Computed values

ZnMo2O6 [P1, triclinic] | r2SCAN | shear modulus of elasticity: 56 GPa | elastic modulus (E): 145 GPa
SrCeBr6 [C2/c, monoclinic] | r2SCAN+rVV10 shifted to the HSE06 gap | n∞: 1.89 | electronic contribution to the dielectric constant: 3.56 | 589 nm refractive index: 2.01 | long-wavelength birefringence: 0.027 | birefringence at a wavelength of 589 nm: 0.035 | threshold energy for direct absorption of 1 per micrometer: 2.76 eV
ZrSnS3 [Pnma, orthorhombic], point defect S_{i}, in the growth that favours it most | r2SCAN+rVV10 with HSE06 band edges (remark: further charges may be stable) | formation energy at the VBM for charge state 0: 1.69 eV | formation energy at the VBM for charge state -1: 3.06 eV | formation energy at the VBM for charge state -2: 3.98 eV
RuAl (110) [Pm-3m]/PbSe (100) [Fm-3m] | r2SCAN+rVV10 (remark: this method failed a lab check: work of separation) | work of separation: 1.66 J/m^2
ordered Ba1.5Ca0.5Si [Ibam, orthorhombic], at 300 K | r2SCAN | third-order force as a percentage of the second-order force for classical thermal displacements: 20 | percentage contribution of four-phonon processes to the scattering of heat-carrying phonons: 15 | percentage contribution of tunneling to thermal conductivity: 11
KTlWS4 [P2_1/m, monoclinic] | r2SCAN+rVV10 | energy above the convex hull: 9 meV/atom | crystal binding energy relative to isolated atoms: 4.28 eV per atom | ρ_calc: 4.72 g/cm³ | heat of formation with spin-orbit effects included: -0.820 eV per atom
Ag4AuBi [Pmma] | r2SCAN | interband imaginary permittivity ε″ at 0.5 eV: 81 | interband imaginary permittivity ε″ at 0.75 eV: 62 | interband imaginary permittivity ε″ at 1 eV: 46 | interband imaginary permittivity ε″ at 1.25 eV: 41 | interband imaginary permittivity ε″ at 1.5 eV: 34 | interband imaginary permittivity ε″ at 2 eV: 20
neodymium triperchlorate [P6_3/m, hexagonal], (11-20)-oriented surface, O termination above 2 O, half a layer of Cl2O2, 2 O, Cl, 2 O and Cl | r2SCAN | surface energy σ: 0.2 J/m^2
thortveitite-type Ca2As2O7 [C2/m] | r2SCAN | electron effective mass: 0.54 m_0
Tl23Cu8RuBr48 [P-1, triclinic] | r2SCAN+U+rVV10 | incompressibility: 27 GPa
β-CoGa, point defect Zr_{Co}, 1 in 16 | PBEsol+DMFT | highest long-lived on-site d-electron moment in the paramagnetic (PM) phase: 0.334 μB | max. d-shell μ_inst: 1.399 μB
Zr2BS [R-3m, rhombohedral] | r2SCAN | shear modulus of elasticity: 102 GPa | elastic modulus (E): 248 GPa | Poisson's ratio (μ): 0.21 | ρ_calc: 5.68 g/cm³ | hydrostatic bulk modulus: 144 GPa | universal elastic anisotropy index: 0.31